| crystal | functional | unit cell volume [Å³] | number of atoms in the cell |
|---|---|---|---|
| CdI2-type MgCl$_{2}$ | PBE+D3 | 68.03 | 3 |